Simulation summary

PBEsol, harmonic gives LiNiH3 (space group Pm-3m) a ratio of the lowest phonon gap's upper edge to its lower (1 if there is no gap) by PBEsol of 2.48, a zero-point energy by PBEsol of 125.7 meV per atom, a vibrational entropy at 298 K by PBEsol of 63.0 J/(mol K) and a harmonic heat capacity at 298 K by PBEsol of 73.0 J/(mol K).
PBEsol, harmonic gives tetragonal CaNiSi3 (space group I4mm, No. 107) a ratio of the lowest phonon gap's upper edge to its lower (1 if there is no gap) by PBEsol of 1, a zero-point energy by PBEsol of 44.9 meV per atom and a vibrational entropy at 298 K by PBEsol of 123.0 J/(mol K).
PBEsol, harmonic predicts that rhombohedral Rb2Sr(TeO3)2 (space group R-3, No. 148) has a ratio of the lowest phonon gap's upper edge to its lower (1 if there is no gap) by PBEsol of 1.1, a zero-point energy by PBEsol of 46.6 meV per atom and a vibrational entropy at 298 K by PBEsol of 364 J/(mol K).
PBEsol, harmonic gives Li2CoF4 (space group C2/m) a ratio of the lowest phonon gap's upper edge to its lower (1 if there is no gap) by PBEsol of 1, a zero-point energy by PBEsol of 54.3 meV per atom and a vibrational entropy at 298 K by PBEsol of 155.4 J/(mol K).
PBEsol, harmonic predicts that tetragonal cesium tetraiodoaluminate (CsAlI4) (space group I-4, No. 82) has a ratio of the lowest phonon gap's upper edge to its lower (1 if there is no gap) by PBEsol of 1.13, a zero-point energy by PBEsol of 18.1 meV per atom, a vibrational entropy at 298 K by PBEsol of 342.6 J/(mol K) and a harmonic heat capacity at 298 K by PBEsol of 144.0 J/(mol K).
PBEsol, harmonic predicts that tetragonal Th2Au2Cd (space group P4/mbm, No. 127) (element: Au) has a ratio of the lowest phonon gap's upper edge to its lower (1 if there is no gap) by PBEsol of 1, a zero-point energy by PBEsol of 15.3 meV per atom, a vibrational entropy at 298 K by PBEsol of 250.0 J/(mol K), a mean frequency of Au's vibrations by PBEsol of 85 cm⁻¹, a mean force constant of Au by PBEsol of 95 N/m and a root-mean-square displacement of Au along one axis at 0 K by PBEsol of 0.0342 Å.
PBEsol, harmonic gives trigonal KBaAlF6 (space group P3m1, No. 156) a ratio of the lowest phonon gap's upper edge to its lower (1 if there is no gap) by PBEsol of 1.06, a zero-point energy by PBEsol of 49.5 meV per atom and a vibrational entropy at 298 K by PBEsol of 234.0 J/(mol K).
PBEsol, harmonic gives tetragonal KNi2P2 (space group I4/mmm, No. 139) a ratio of the lowest phonon gap's upper edge to its lower (1 if there is no gap) by PBEsol of 1.46, a zero-point energy by PBEsol of 38.5 meV per atom, a vibrational entropy at 298 K by PBEsol of 152.5 J/(mol K) and a harmonic heat capacity at 298 K by PBEsol of 112.5 J/(mol K).
PBEsol, harmonic gives rhombohedral Cu3TeS3Br (space group R3m, No. 160) (element: Cu) a ratio of the lowest phonon gap's upper edge to its lower (1 if there is no gap) by PBEsol of 1.42, a zero-point energy by PBEsol of 30.6 meV per atom, a vibrational entropy at 298 K by PBEsol of 295.2 J/(mol K), a harmonic heat capacity at 298 K by PBEsol of 186.4 J/(mol K), a mean frequency of Cu's vibrations by PBEsol of 111 cm⁻¹ and a root-mean-square displacement of Cu along one axis at 298 K by PBEsol of 0.151 Å.
PBEsol, harmonic gives hexagonal KCdP (space group P63/mmc, No. 194) (element: K) a ratio of the lowest phonon gap's upper edge to its lower (1 if there is no gap) by PBEsol of 1.65, a zero-point energy by PBEsol of 26.2 meV per atom, a vibrational entropy at 298 K by PBEsol of 119.7 J/(mol K), a mean frequency of K's vibrations by PBEsol of 105 cm⁻¹, a mean force constant of K by PBEsol of 27 N/m and a root-mean-square displacement of K along one axis at 0 K by PBEsol of 0.0664 Å.
PBEsol, harmonic predicts that tetragonal Sc2TcIn (space group P4/mmm, No. 123) has a ratio of the lowest phonon gap's upper edge to its lower (1 if there is no gap) by PBEsol of 1, a zero-point energy by PBEsol of 30.0 meV per atom, a vibrational entropy at 298 K by PBEsol of 137.6 J/(mol K) and a harmonic heat capacity at 298 K by PBEsol of 94.0 J/(mol K).
PBEsol, harmonic gives TaRhGe (space group Pnma) (element: Ge) a ratio of the lowest phonon gap's upper edge to its lower (1 if there is no gap) by PBEsol of 1.08, a zero-point energy by PBEsol of 32.7 meV per atom, a vibrational entropy at 298 K by PBEsol of 97.2 J/(mol K), a mean frequency of Ge's vibrations by PBEsol of 228 cm⁻¹, a mean force constant of Ge by PBEsol of 244 N/m and a root-mean-square displacement of Ge along one axis at 0 K by PBEsol of 0.035 Å.